Computed values

compound; space group; functional; specific surface energy [J/m2]; work function [eV]
La3Y2Hf5N10; C2/m, no. 12; r2SCAN, for its lowest face; 1.10; 1.63